DFT results

LiCaAlN2 (space group P21/c) was studied in DFT (r2SCAN), where its Pugh's ductility index (B/G) equals 1.22, its longitudinal speed of sound equals 9.11 km/s, its shear wave velocity equals 5.70 km/s, its vm equals 6.28 km/s, its θD equals 831 K and its minimum lattice thermal conductivity κ_min equals 2.3 W/(m K).